According to r2SCAN meta-GGA, Pd9CuBi2 (P4/mmm, tetragonal) has a 4d-projected local density of states at the Fermi level per eV per palladium atom of 0.71, a 3d-projected local density of states at the Fermi level per eV per copper atom of 0.25, a 6s-projected local density of states at the Fermi level per eV per bismuth atom of 0.052 and a 6p-projected local density of states at the Fermi level per eV per bismuth atom of 0.25.
According to r2SCAN meta-GGA, Mn4NiPd5 (C2/m, monoclinic) has a bare plasma frequency ωpl of 2.99 eV, a Fermi-surface rms average of vF of 3.65 ×10⁵ m/s, a ρλ of 23.1 ×10⁻¹⁶ Ω m², a minimum plasma frequency of 2.45 eV, an ωp,max of 3.28 eV and a resistivity × MFP along the best axis of 19.1 ×10⁻¹⁶ Ω m².
According to r2SCAN with spin–orbit coupling, holes in MgZn2P2 (P-3m1, trigonal) (remark: The undoped crystal's own electrons and holes change the coefficient by 10 μV/K or more up to 10¹⁸ per cm³ at 900 K, and the second set's often at heavier doping and lower temperature too. Those values hang on the gap, and on giving electrons and holes the same relaxation time. r2SCAN usually makes a gap too narrow. HSE06 gives these bands a gap of 1.22 eV) has a S at carrier concentration 1e+18 cm⁻³ and T = 300 K of 551 uV/K, a S at carrier concentration 1e+19 cm⁻³ and T = 300 K of 355 uV/K, a S at carrier concentration 1e+20 cm⁻³ and T = 300 K of 174 uV/K and a S at carrier concentration 1e+21 cm⁻³ and T = 300 K of 47 uV/K.
At the r2SCAN meta-GGA level, Gd3ZrO (Pm-3m, cubic) shows a ⟨q_Bader⟩(Gd) of 0.82 e, a ⟨q_Bader⟩(Zr) of -0.96 e and a ⟨q_Bader⟩(O) of -1.49 e.
According to Stillinger-Weber (force field), ordered Hg0.2Zn0.8Te (I-4m2, tetragonal) (under 8 GPa) (remark: without LO-TO splitting) has a maximum zone-center phonon frequency (no LO-TO splitting) of 304 1/cm.
At the r2SCAN+rVV10 level, CsAuO (I4/mmm) shows a size of the O NMR quadrupolar coupling CQ of 7.40 MHz and a highest pure quadrupole resonance frequency of oxygen of 2.19 MHz.
According to r2SCAN+U, CoHfF6 (R-3, rhombohedral) (temperature: 300 K) has a phonon frequency below which 50% of the heat is carried for a grain size of 100 nm of 61 1/cm and a phonon frequency below which 90% of the heat is carried for a grain size of 100 nm of 195 1/cm.
According to r2SCAN shifted to the HSE06 gap, cubic perovskite CsCdF3 (Pm-3m, cubic) has a photon energy at which the direct absorption coefficient reaches 10 μm⁻¹ of 7.43 eV, an α_dir(589 nm) of 0.00 per μm and a η_max of an ideal 0.5 μm thick solar cell (direct transitions only) of 0.0 %.
According to RPBE, the (001) facet of KIr2B2 (I4/mmm, tetragonal) (slab: large) has a ΔE_CO* (RPBE) of -0.77 eV.
According to r2SCAN meta-GGA, LaAuAsF (P4/nmm, tetragonal) has a ⟨q_Bader⟩(La) of 1.91 e, a ⟨q_Bader⟩(Au) of -0.30 e, a ⟨q_Bader⟩(As) of -0.76 e and a ⟨q_Bader⟩(F) of -0.85 e.
According to r2SCAN meta-GGA, Ag8MnHf4O4(PO4)7 (P1, triclinic) has a formation enthalpy of -2.19 eV atom⁻¹.
At the r2SCAN meta-GGA level, Hg2SnSe4 (I-4, tetragonal) shows a r2SCAN high-frequency relative permittivity of 9.52.
At the r2SCAN+rVV10 level, AgAu2AlTe4 (I-42m, tetragonal) shows a density of states at the Fermi energy including spin-orbit interaction of 0.55 per eV per atom.
According to HSE06 hybrid DFT, a complex of an In vacancy and Si replacing Ga (V_In–Si_Ga) in InGaZnO4 (P2/m, monoclinic) (modeled as an ordered alloy) (remark: Si_Ga–v_In(+1) can rearrange into a lower defect; the host may rearrange around Si_Ga–v_In(+1); Si_Ga–v_In can rearrange into a lower defect; the host may rearrange around v_In(0)) has a binding energy of the complex for Si_Ga^• + V_In^× -> (Si_Ga–V_In)^• (energy released on pairing) of 0.34 eV.
At the r2SCAN+U level, In2CrO3 (Pm, monoclinic) shows a volumetric mass density of 6.34 g/cc and a total DOS at the Fermi energy of 0.055 per eV per atom.
According to r2SCAN meta-GGA, Mg3Zr2TaN6 (C2/m, monoclinic) has a single-crystal elastic constant C11 of 333 GPa, a single-crystal elastic constant C12 of 114 GPa, a single-crystal elastic constant C13 of 136 GPa, a single-crystal elastic constant C22 of 461 GPa, a single-crystal elastic constant C23 of 75.3 GPa and a single-crystal elastic constant C33 of 394 GPa.